Calculated properties

| compound | symmetry | system | theory | result | measured |
|---|---|---|---|---|---|
| rhombohedral Be2IrGdH2 | R-3m, rhombohedral | element: H | a learned potential, harmonic, at constant volume, on a structure that the potential relaxed and DFT didn't | MLIP harmonic CV(298 K) 93.0 J/(mol K) | - |
| HeNiO2 | R-3m | element: He | r2SCAN+rVV10, harmonic | r2SCAN first phonon gap ω_top/ω_bottom (no gap = 1) 1; r2SCAN ZPE 72.2 meV atom⁻¹; r2SCAN vibrational entropy at 298 K 76.4 J/(mol K); r2SCAN He-projected mean phonon frequency ⟨ω⟩ 117 1/cm; mean force constant of He (r2SCAN) 3 N/m | - |
| cubic BaRbAs | F-43m, cubic | element: Ba | PET-OMat, harmonic (on a structure that the potential relaxed and DFT didn't) | ω_upper/ω_lower of the lowest phonon gap (MLIP, 1 if none) 1; zero-point energy from a machine-learned potential 14.5 meV atom⁻¹; harmonic lattice entropy at 298 K from ML force field phonons 154.2 J/(mol K); MLIP harmonic CV(298 K) 73.8 J/(mol K); MLIP-predicted mean barium phonon frequency 65 1/cm; 1D u_rms (Ba, 298 K, ML potential) 0.148 Å | - |
| KBe2H5 | P6mm | - | PBEsol, harmonic | edge ratio ν_high/ν_low of the lowest-frequency vibrational band gap calculated with PBEsol (1 if no gap opens) 1.32; E_ZPE from PBEsol phonons 152.0 meV atom⁻¹; vibrational entropy at 298 K (PBEsol) 96.0 J/(mol K); isochoric heat capacity at T = 298 K from harmonic lattice dynamics (DFT-PBEsol) 94.4 J/(mol K) | - |
| LaAcO2Te | Cmcm | temperature: 300 | PET-MAD, anharmonic (SCPH), at 300 K, on a structure that the potential relaxed and DFT didn't | mean atomic volume at room temperature by SCPH with a machine-learned force field (MLFF) 23.62 Å³/atom; MLP-based SCPH phonon entropy Sph at room temperature 165.5 J/(mol K) | - |
| theta-Al2Cu | I4/mcm | at 1.5 GPa | DFT-PBEsol | S(298.15 K) 82.74 J/(mol K) | - |
| Ba | Im-3m | - | DFT-PBEsol | mean coefficient of linear thermal expansion at room temperature 17.62 10⁻⁶/K; Grüneisen parameter at room temperature 0.665; isobaric heat capacity at room temperature 25.99 J/(mol K); S(298.15 K) 62.60 J/(mol K) | linear thermal expansion coefficient = 19 10⁻⁶/K (bcc, 273 to 373 K), Grüneisen parameter = 0.86 (bcc), heat capacity = 28.2 J/(mol K) (298 K), standard entropy = 62.8 J/(mol K) (bcc, 298 K) |
| tetragonal LaNaS2 | I4_1/amd, tetragonal | - | r2SCAN, quasi-harmonic to first order, at constant pressure, with the electrons' part, if any | r2SCAN-calculated heat capacity Cp at room temperature 96.8 J/(mol K) | - |
| triclinic NdLi5B16O28 | P1, triclinic | - | a learned potential, quasi-harmonic to first order, at constant pressure, on a structure that the potential relaxed and DFT didn't | heat capacity at constant pressure at 300 K by a learned potential 650 J/(mol K) | - |
| cubic Al6Ca4O13 | I-43m, cubic | - | a learned potential, harmonic, on a structure that the potential relaxed and DFT didn't | ω_upper/ω_lower of the lowest phonon gap (MLIP, 1 if none) 1.06; zero-point energy from a machine-learned potential 81.3 meV atom⁻¹; harmonic lattice entropy at 298 K from ML force field phonons 382 J/(mol K) | - |
| rocksalt LaTe | Fm-3m, cubic | - | DFT-PBEsol | mean coefficient of linear thermal expansion at room temperature 11.46 10⁻⁶/K; Grüneisen parameter at room temperature 1.697; isobaric heat capacity at room temperature 50.60 J/(mol K); S(298.15 K) 89.98 J/(mol K) | linear thermal expansion coefficient = 18 10⁻⁶/K (293 to 573 K, X-ray) |
| 3C-SiC | F-43m, cubic | P = 8 GPa | DFT-PBEsol | mean coefficient of linear thermal expansion at room temperature 1.858 10⁻⁶/K; Grüneisen parameter at room temperature 0.644; isobaric heat capacity at room temperature 26.32 J/(mol K); S(298.15 K) 16.488 J/(mol K) | SiC (beta, F-43m) at ambient pressure: linear thermal expansion coefficient = 4 10⁻⁶/K (ceramic, 298 to 773 K, sintered with B and C, near full density); SiC (cubic, F-43m) at ambient pressure: heat capacity = 26.9 J/(mol K) (298 K), standard entropy = 16.5 J/(mol K) (298 K); SiC (phase not stated) at ambient pressure: Grüneisen parameter = 0.76 (high-temperature value, thermal expansion) |
| rhombohedral Hg2SeTe | R3m, rhombohedral | - | DFT-PBEsol | frequency of the lowest Γ-point optical mode (negative values denote imaginary frequencies) 20.44 1/cm; mean coefficient of linear thermal expansion at room temperature 4.968 10⁻⁶/K; Grüneisen parameter at room temperature 0.534; isobaric heat capacity at room temperature 97.84 J/(mol K); S(298.15 K) 206.32 J/(mol K) | - |
| rock-salt SrS | Fm-3m | at 2 GPa | PET-OMAD-S (machine-learned potential) | mean coefficient of linear thermal expansion at room temperature 11.76 10⁻⁶/K; Grüneisen parameter at room temperature 1.403; isobaric heat capacity at room temperature 47.76 J/(mol K); S(298.15 K) 66.60 J/(mol K) | SrS (Fm-3m) at ambient pressure: heat capacity = 11.64 cal/(mol K) (293 K), standard entropy = 16.3 cal/(mol K) (298.15 K, low-temperature calorimetry); SrS (rock salt, Fm-3m) at ambient pressure: linear thermal expansion coefficient = 14 10⁻⁶/K (298 K) |
| AlB2-type NbB2 | P6/mmm | at 6 GPa | DFT-PBEsol | S(298.15 K) 37.56 J/(mol K) | NbB2 (P6/mmm) at ambient pressure: standard entropy = 37.7 J/(mol K) (298 K) |
| orthorhombic BeCaC | Pnma, orthorhombic | - | r2SCAN, harmonic | r2SCAN first phonon gap ω_top/ω_bottom (no gap = 1) 1; r2SCAN ZPE 78.7 meV atom⁻¹; r2SCAN vibrational entropy at 298 K 47.4 J/(mol K) | - |